r2SCAN meta-GGA run on La2Pt3Cu (Fmmm, No. 69) finished: states at the Fermi level per eV per atom of its element (La 5d) = 0.61, states at the Fermi level per eV per atom of its element (La 4f) = 0.067, states at the Fermi level per eV per atom of its element (Pt 5d) = 0.45, states at the Fermi level per eV per atom of its element (Cu 3d) = 0.14
r2SCAN meta-GGA run on Na4BiNp3S8 (R-3m, No. 166) finished: formation energy = -1.67 eV per atom
r2SCAN meta-GGA run on Ag5Au3Si2 (Imma, No. 74) finished: calculated band gap = 0.00 eV
r²SCAN+SOC run on cubic Ca2Sn (Fm-3m), (311) surface, 11.3 Å film (remark: doubtful: it includes the strain energy of another functional's geometry) finished: surface energy = 1.03 J/m²
DFT (PBEsol) run on TiV2Ga3 (Cmmm, No. 65), under uniaxial strain of -2.4% in the [010] direction finished: lowest optical phonon at the zone centre (negative if imaginary) = 167.7 cm⁻¹
r²SCAN with spin–orbit coupling run on Y2SnTe4 (C2/m), holes (remark: The undoped crystal's own electrons and holes change the coefficient by 10 μV/K or more up to 10¹⁸ per cm³ at 600 K and up to 10¹⁹ at 900 K, and the second set's often at heavier doping and lower temperature too. Those values, of which some even have their sign reversed, hang on the gap, and on giving electrons and holes the same relaxation time. r2SCAN usually makes a gap too narrow. HSE06 gives these bands a gap of 0.77 eV) finished: Seebeck coefficient at 300 K (doping 1e+18 per cm³) = 445 μV/K, Seebeck coefficient at 300 K (doping 1e+19 per cm³) = 252 μV/K, Seebeck coefficient at 300 K (doping 1e+20 per cm³) = 97 μV/K, Seebeck coefficient at 300 K (doping 1e+21 per cm³) = 27 μV/K
r²SCAN+rVV10 run on IrPtBi4 (P2/m, No. 10) finished: nearest neighbours (Ir–Bi) = 2.73 Å, nearest neighbours (Pt–Bi) = 2.77 Å
r2SCAN meta-GGA run on RbCeF5 (C2/c, No. 15) finished: electron density of states mass = 27 m_e, effective density of conduction states at 300 K = 3.5e+21 per cm³, distance to the next conduction band = 0.00 eV, hole mass = 14 m_e, hole density of states mass = 19 m_e, effective density of valence states at 300 K = 2.1e+21 per cm³
DFT-LDA run on BaMg4GeSi2 (P4/mmm, No. 123), Mg_Ge^0 defect, 32-atom supercell, referenced to the pure elements finished: formation energy = 2.25 eV
r2SCAN meta-GGA run on Hf3RhPd2Ga3 (P-6, No. 174) finished: mean Bader charge (Hf) = 1.69 e, mean Bader charge (Rh) = -1.77 e, mean Bader charge (Pd) = -1.38 e, mean Bader charge (Ga) = -0.18 e
PET-OMAD-S (machine-learned potential) run on Mg2Zn3O5 (Imm2, No. 44) finished: shear modulus (Hill average) = 41.81 GPa, Young's modulus (Hill average) = 113.4 GPa, Poisson's ratio (Hill average) = 0.356, longitudinal speed of sound in a polycrystal = 6.421 km/s, transverse speed of sound in a polycrystal = 3.032 km/s, elastic Debye temperature = 445.5 K
r²SCAN+U run on melilite-type Sr2MnGe2O7 finished: mean linear thermal expansion (1000 K) = 14.2 ppm/K
r2SCAN meta-GGA run on YRhIr (Imma, No. 74) finished: mean Bader charge (Y) = 1.70 e, mean Bader charge (Rh) = -0.68 e, mean Bader charge (Ir) = -1.02 e
DSH run on Cd2Br3Cl3 (C2, No. 5), 1.5 GPa finished: calculated smallest direct gap = 4.884 eV
r²SCAN shifted to the HSE06 gap run on Ra3CaSn2O6 (P-3m1, No. 164) finished: refractive index at 589 nm (across c) = 2.32, refractive index at 589 nm (along c) = 2.14
r2SCAN meta-GGA run on Cs2BaW2O8 (C2/c, No. 15) finished: bulk modulus = 34 GPa